First-principles data

Crystal, Case, Functional, Lowest zone-center optical phonon frequency (negative if imaginary) [cm^-1]
tetradymite (Bi2Te2S), -1% uniaxial strain along [11-20], r2SCAN+rVV10, 36.12